crystal, method, shear modulus [GPa], Young's modulus [GPa]
rock-salt BiDy, r2SCAN+rVV10, 39, 96